Simulation summary

Formula  Space group  Case  Theory  Remark  Result
Ti3Zn2In  P4/mmm  -  DFT (r2SCAN)  -  lowest optical phonon frequency at Γ (imaginary shown as negative) 86.46 1/cm
wurtzite zinc oxide  P6₃mc  Sb replacing Zn  r2SCAN with HSE06 band edges  further charges may be stable  zero-phonon line energy E_ZPL for capture of a hole by the defect with charge +1 1.32 eV; Franck-Condon shift d_FC for capture of a hole by a center of charge +1 0.63 eV; average phonon energy for hole capture in charge state +1 55 meV; lower bound to the Huang-Rhys S factor for hole capture at a centre in charge state +1 11.6; classical hole capture barrier (q = +1) 0.19 eV; peak emission energy E_em for hole capture at charge +1 (if radiative) 0.69 eV
Y₃Rh₂Ag  P4/mmm  -  DFT (r2SCAN)  -  unscreened Drude ħω_p 5.01 eV; minimum unscreened plasma energy over polarizations 4.71 eV; lowest plasmon energy 11.33 eV; quasi-static Q_LSPR (−ε_1/ε_2) at 633 nm 0.57; solar absorptance at zero transmittance 40 %; luminous transmittance T_lum for a 10 nm thin film 47 %
YIn3Te4  R-3m  -  r2SCAN+rVV10  -  imaginary part of the interband dielectric function at 0.5 eV 6.5; imaginary part of the interband dielectric function at 0.75 eV 16; imaginary part of the interband dielectric function at 1 eV 17; imaginary part of the interband dielectric function at 1.25 eV 11; imaginary part of the interband dielectric function at 1.5 eV 10; imaginary part of the interband dielectric function at 2 eV 7.9
CoSn₂V₃(PO₄)₆  P1  -  r2SCAN+U  -  V 3d PDOS per atom integrated over occupied states 2.9; normalized first moment of the occupied V 3d projected density of states about the VBM -3.92 eV; P 3p PDOS per atom integrated over occupied states 1.0; normalized first moment of the occupied P 3p projected density of states about the VBM -6.27 eV; O 2p PDOS per atom integrated over occupied states 5.0; normalized first moment of the occupied O 2p projected density of states about the VBM -4.10 eV
Sr2RhCuAl4  Amm2  -  DFT (r2SCAN)  -  density of states at the Fermi level 0.42 per eV per atom
Pd₅TlP  P4/mmm  -  DFT (r2SCAN)  -  unscreened Drude ħω_p 3.27 eV; minimum unscreened plasma energy over polarizations 3.02 eV; quasi-static Q_LSPR (−ε_1/ε_2) at 633 nm 0.24; solar absorptance at zero transmittance 38 %; luminous transmittance T_lum for a 10 nm thin film 20 %; hyperbolic window width 0.00 eV
Y₆Ni₂Te  Immm  -  DFT (r2SCAN)  -  R at λ = 450 nm 48 %; R at λ = 550 nm 47 %; R at λ = 633 nm 49 %; R at λ = 650 nm 50 %
Au8Cu3  C2/m  neutral H interstitial, 33-atom cell, Cu-rich  DFT (r2SCAN)  -  formation energy 0.70 eV
In₂NpBr₈  C2/m  -  r2SCAN+rVV10  -  N_V (300 K) 1e+20 per cm³; VB1–VB2 splitting in the spin channel of the VBM 0.01 eV; ΔE to VB top of opposite spin 0.11 eV
BaPd₃Au₂  P6/mmm  -  DFT (r2SCAN)  -  average volume per atom 20.5 Å³ per atom
Y₆Al₃O  Cmc2₁  -  r2SCAN+rVV10  the magnetic order is undecided  site magnetic moment (max.) 0.07 μ_B; μ_0M_s 0.03 T; absolute DOS spin polarization at E_F 9 %
LiY3MgAs4  P2/m  -  r2SCAN+rVV10  without scattering by electrons  r2SCAN-BTE κ_l ∥ a at 300 K 10.23 W m-1 K-1; b-axis lattice thermal conductivity at 300 K from the Boltzmann transport equation with r2SCAN 11.65 W m-1 K-1; c-axis phonon thermal conductivity κ_ph at T = 300 K (Boltzmann transport equation, r²SCAN meta-GGA) 7.56 W m-1 K-1; mean κ_lat at 300 K with no phonon–isotope scattering (r2SCAN phonon BTE) 9.86 W m-1 K-1; largest principal value of the r2SCAN BTE lattice thermal conductivity tensor at 300 K 11.65 W m-1 K-1
Rb₃La₂NpSe₆  C2/m  -  r2SCAN+rVV10  -  local magnetic moment on Np 3.74 μ_B
wurtzite aluminum nitride  -  N vacancy defect  r2SCAN with HSE06 band edges  -  trap level E_t − E_v (3+/2+) 0.85 eV; trap depth E_c − E_t (3+/2+) 4.75 eV; trap level E_t − E_v (2+/+) 1.05 eV; trap depth E_c − E_t (2+/+) 4.55 eV; trap level E_t − E_v (+/0) 4.27 eV; trap depth E_c − E_t (+/0) 1.33 eV
Sr₂SnS₄  Ama2  H in an interstitial position  r2SCAN+rVV10 with HSE06 band edges  -  zero-phonon line energy E_ZPL for capture of a hole by the defect with charge -1 2.18 eV; Franck-Condon shift d_FC for capture of a hole by a center of charge -1 1.31 eV; peak emission energy E_em for hole capture at charge -1 (if radiative) 0.87 eV; spectral width of the emission at T = 300 K (h⁺ capture, initial q = -1) 0.66 eV